Simulation summary

crystal & symmetry & functional & result & experiment \\
\hline
intermetallic LaRuZn & P2$_1$/c & r²SCAN & energy above the ground-state hull 65 meV per atom; E$_{coh}$ 4.18 eV/atom; DOS at E$_F$ 0.50 per eV per atom; bare electronic specific heat coefficient γ 3.51 mJ/(mol K²); volumetric mass density 7.97 g/cm^3 & - \\
titanium aluminum nitride Ti$_2$AlN & R3m & r²SCAN & energy above the ground-state hull 25 meV per atom; E$_{coh}$ 5.70 eV/atom; DOS at E$_F$ 0.43 per eV per atom; bare electronic specific heat coefficient γ 4.04 mJ/(mol K²); volumetric mass density 4.34 g/cm^3 & Ti2AlN (H phase, P63/mmc): density = 4.31 g/cm³ (298 K, from X-ray lattice parameters); Ti2AlN (MAX phase, P63/mmc): Sommerfeld coefficient = 5.92 mJ/(mol K²) (low-temperature heat capacity) \\
barium niobium nickel arsenide BaNbNiAs$_2$ & I-4m2 & r²SCAN & energy above the ground-state hull 39 meV per atom; E$_{coh}$ 4.61 eV/atom; DOS at E$_F$ 0.60 per eV per atom; bare electronic specific heat coefficient γ 7.00 mJ/(mol K²); volumetric mass density 6.54 g/cm^3 & - \\
intermetallic Sr$_3$Mg$_4$Ga$_4$ & Immm & r²SCAN & energy above the ground-state hull 38 meV per atom; E$_{coh}$ 2.49 eV/atom; DOS at E$_F$ 0.61 per eV per atom; bare electronic specific heat coefficient γ 15.8 mJ/(mol K²); volumetric mass density 3.74 g/cm^3 & - \\
Cu5P & Cmmm & r²SCAN & energy above the ground-state hull 64 meV per atom; E$_{coh}$ 3.81 eV/atom; DOS at E$_F$ 0.31 per eV per atom; bare electronic specific heat coefficient γ 4.32 mJ/(mol K²); volumetric mass density 8.29 g/cm^3 & - \\
hafnium titanium copper nitride HfTi$_2$CuN & P4/mmm & r²SCAN & energy above the ground-state hull 92 meV per atom; E$_{coh}$ 5.74 eV/atom; DOS at E$_F$ 0.55 per eV per atom; bare electronic specific heat coefficient γ 6.40 mJ/(mol K²); volumetric mass density 8.10 g/cm^3; formation enthalpy with spin-orbit coupling -0.854 eV/atom & - \\
Sr2NiPd4Sb3 & P-4m2 & r²SCAN & energy above the ground-state hull 75 meV per atom; E$_{coh}$ 3.92 eV/atom; DOS at E$_F$ 0.51 per eV per atom; bare electronic specific heat coefficient γ 12.0 mJ/(mol K²); volumetric mass density 7.72 g/cm^3; formation enthalpy with spin-orbit coupling -0.686 eV/atom & - \\
platinum gold antimonide PtAuSb & C2/m & r²SCAN & energy above the ground-state hull 112 meV per atom; E$_{coh}$ 4.06 eV/atom; DOS at E$_F$ 0.38 per eV per atom; bare electronic specific heat coefficient γ 2.73 mJ/(mol K²); volumetric mass density 14.49 g/cm^3; formation enthalpy with spin-orbit coupling -0.155 eV/atom & - \\
intermetallic Ca$_2$AgSn$_5$ & I-42m & r²SCAN & energy above the ground-state hull 87 meV per atom; E$_{coh}$ 3.25 eV/atom; DOS at E$_F$ 0.45 per eV per atom; bare electronic specific heat coefficient γ 8.40 mJ/(mol K²); volumetric mass density 6.21 g/cm^3; formation enthalpy with spin-orbit coupling -0.330 eV/atom & - \\
Sc6PtAs2 & P-62m & r²SCAN & energy above the ground-state hull 31 meV per atom; E$_{coh}$ 5.01 eV/atom; DOS at E$_F$ 0.65 per eV per atom; bare electronic specific heat coefficient γ 13.77 mJ/(mol K²); volumetric mass density 5.55 g/cm^3; formation enthalpy with spin-orbit coupling -1.057 eV/atom & - \\
potassium hafnium sulfide KHf$_2$S$_4$ & P2/m & r2SCAN+rVV10 & energy above the ground-state hull 0.0 meV per atom; E$_{coh}$ 5.62 eV/atom; DOS at E$_F$ 0.31 per eV per atom; bare electronic specific heat coefficient γ 5.11 mJ/(mol K²); volumetric mass density 5.07 g/cm^3; formation enthalpy with spin-orbit coupling -1.813 eV/atom & - \\
radium ytterbium tungsten oxide Ra$_2$YbWO$_6$ & Fm-3m & r2SCAN+U & energy above the ground-state hull 6 meV per atom; DOS at E$_F$ 0.40 per eV per atom; bare electronic specific heat coefficient γ 9.5 mJ/(mol K²); volumetric mass density 9.86 g/cm^3 & - \\
intermetallic CrRhPdPt & P4mm & r²SCAN & energy above the ground-state hull 22 meV per atom; E$_{coh}$ 4.89 eV/atom; DOS at E$_F$ 0.71 per eV per atom; bare electronic specific heat coefficient γ 6.72 mJ/(mol K²); volumetric mass density 13.31 g/cm^3; formation enthalpy with spin-orbit coupling -0.210 eV/atom & - \\
intermetallic Ag$_2$Au$_8$Zn$_3$ & Cmmm & r²SCAN & energy above the ground-state hull 89 meV per atom; E$_{coh}$ 2.95 eV/atom; DOS at E$_F$ 0.26 per eV per atom; bare electronic specific heat coefficient γ 7.9 mJ/(mol K²); volumetric mass density 14.05 g/cm^3; formation enthalpy with spin-orbit coupling -0.060 eV/atom & - \\
CoSSe$_2$Y$_4$ & P2/m & r²SCAN & energy above the ground-state hull 55 meV per atom; E$_{coh}$ 5.23 eV/atom; DOS at E$_F$ 0.23 per eV per atom; bare electronic specific heat coefficient γ 4.32 mJ/(mol K²); volumetric mass density 5.39 g/cm^3 & - \\
Rh3Te4 & C2/m & r²SCAN & energy above the ground-state hull 0.0 meV per atom; E$_{coh}$ 4.06 eV/atom; DOS at E$_F$ 0.41 per eV per atom; bare electronic specific heat coefficient γ 6.79 mJ/(mol K²); volumetric mass density 8.75 g/cm^3; formation enthalpy with spin-orbit coupling -0.420 eV/atom & - \\